Computed values

Co5Ni6Rh (Cmmm) by r2SCAN -> Vzz at the Rh nucleus -2.19 ×10²¹ V/m², rhodium electric field gradient (EFG) asymmetry parameter 0.32
tetragonal double perovskite Sr2CdWO6 (I4/m) by r2SCAN -> Vzz at the W nucleus 4.67 ×10²¹ V/m², tungsten electric field gradient (EFG) asymmetry parameter 0.00
orthorhombic YCuMnTe3 (Cmcm) by r2SCAN+rVV10 -> Vzz at the Mn nucleus 6.13 ×10²¹ V/m², manganese electric field gradient (EFG) asymmetry parameter 0.50, Mn NQCC (absolute value) 48.9 MHz, position of the highest-frequency peak in the manganese NQR spectrum 14.0 MHz
monoclinic PaIBr (C2/m) by r2SCAN+rVV10 -> Vzz at the I nucleus 8.83 ×10²¹ V/m², iodine electric field gradient (EFG) asymmetry parameter 0.08, I NQCC (absolute value) 147 MHz, position of the highest-frequency peak in the iodine NQR spectrum 44.0 MHz, Vzz at the Br nucleus 3.19 ×10²¹ V/m², bromine electric field gradient (EFG) asymmetry parameter 0.55
tetragonal Y2Cu2Ag (P4/mbm) by r2SCAN -> Vzz at the Ag nucleus 8.79 ×10²¹ V/m², silver electric field gradient (EFG) asymmetry parameter 0.00
trigonal BaMnSnF6 (P3) by r2SCAN+U -> Vzz at the Ba nucleus -7.68 ×10²¹ V/m², barium electric field gradient (EFG) asymmetry parameter 0.00, Ba NQCC (absolute value) 43.8 MHz, position of the highest-frequency peak in the barium NQR spectrum 21.9 MHz, Vzz at the Mn nucleus 6.14 ×10²¹ V/m², manganese electric field gradient (EFG) asymmetry parameter 0.00
tetragonal Pd4AgAu5 (P4/mmm) by r2SCAN -> Vzz at the Ag nucleus -2.06 ×10²¹ V/m², silver electric field gradient (EFG) asymmetry parameter 0.00
orthorhombic Sr2BN2Cl (Pnma) by r2SCAN -> Vzz at the B nucleus -3.53 ×10²¹ V/m², boron electric field gradient (EFG) asymmetry parameter 0.03, B NQCC (absolute value) 3.46 MHz, position of the highest-frequency peak in the boron NQR spectrum 1.73 MHz, Vzz at the Cl nucleus -1.69 ×10²¹ V/m², chlorine electric field gradient (EFG) asymmetry parameter 0.74